{"compound": "orthorhombic FeYC2", "space_group": "Amm2", "method": "DFT-r2SCAN", "energy above hull [meV/atom]": 28, "cohesive energy [eV/atom]": 6.29, "states at Fermi level [per eV per atom]": 0.04, "unenhanced Sommerfeld coefficient [mJ/(mol K²)]": 0.36, "density [g/cm³]": 5.63}
{"compound": "orthorhombic MnTmGe", "space_group": "Pnma", "method": "r²SCAN, quasi-harmonic to first order, at constant pressure, with the electrons' part, if any", "heat capacity at constant pressure at 300 K by r2SCAN [J/(mol K)]": 74.1}
{"compound": "tetragonal Ru2TbP2", "space_group": "I4/mmm", "method": "DFT-r2SCAN", "energy above hull [meV/atom]": 0.0, "states at Fermi level [per eV per atom]": 0.37, "unenhanced Sommerfeld coefficient [mJ/(mol K²)]": 4.40, "density [g/cm³]": 9.02}
{"compound": "cubic Nb3YBa4O12", "space_group": "Im-3m", "method": "DFT-r2SCAN", "energy above hull [meV/atom]": 29, "cohesive energy [eV/atom]": 6.51, "states at Fermi level [per eV per atom]": 0.29, "unenhanced Sommerfeld coefficient [mJ/(mol K²)]": 13.8, "density [g/cm³]": 6.35}